crystal, space group, case, functional, remark, result
tetragonal Li9Be2As2O2Cl3, I4/mmm, (100) slab, r²SCAN, -, surface energy per unit area 0.5 J/m2
monoclinic TaNb4, C2/m, -, r²SCAN, -, volume 18 Å3/atom
orthorhombic CaBiO(CO3)F, Pcca, "oxygen vacancy, Wyck. 4d, x/a = 0.25, y/b = 0, z/c = 0.0", r2SCAN with HSE06 band edges, "further charges may be stable; The perfect crystal gains by a distortion that a defect or a carrier set off in another calculation, so it is probably unstable at 0 K, and these numbers are for the undistorted form", (0/2+) defect level above the top of the valence band 2.94 eV; (0/2+) defect level below the bottom of the conduction band 1.10 eV
ZnBeSe2, P-4m2, at 300 K, r²SCAN, -, Λ_median of heat-carrying phonons 110 nm; v_median of heat-carrying phonons 2.4 km s⁻¹; median τ of heat-carrying phonons 41 ps
tetragonal ScHfZrRh, P4mm, -, r²SCAN, -, m(Sc) 0.21 μB; m(Hf) -0.03 μB; m(Zr) 0.22 μB; m(Rh) 0.03 μB
monoclinic Sr3GaAl3, C2/m, -, r²SCAN, -, zz component of the Ga electric-field-gradient tensor in its principal axis system 3.65 ×10²¹ V/m²; asymmetry parameter of the electric field gradient at Ga 0.29; modulus of the gallium nuclear quadrupole coupling e²Qq/h 15.1 MHz; position of the highest-frequency peak in the gallium NQR spectrum 7.65 MHz
orthorhombic Sr2YGaS5, Cmc21, -, r²SCAN, -, spontaneous electric polarisation (Ps) 32.3 μC/cm2; upper bound on the polarization switching barrier 182 meV per atom; upper bound on the polar well depth 176 meV per atom; upper limit of the intrinsic coercive field 91.8 MV/cm; energy of the nonpolar reference structure relative to the polar phase 176 meV per atom
monoclinic Cu2ZrS3, P21/m, "2D sheet, N = 2 layers", HSE06+D3, "doubtful: the cells may differ in a second way, such as a distortion that only some of them made, so their differences needn't come from the stated change", average nearest-neighbor distance ⟨dNN⟩ 2.326 Å; vertical distance between the top and bottom atoms 8.502 Å; mean interlayer d-spacing 5.259 Å